Calculated properties

## Mg<sub>3</sub>O<sub>2</sub>S<sub>2</sub>Zn in Pmm2
mBEEF results
volume of the unit cell: 109.2 Å³
number of formula units Z: 1

## rubidium lithium molybdate in I-4
r2SCAN+D3(BJ)-ATM results
unit-cell volume: 253.3 Å³
number of formula units Z: 2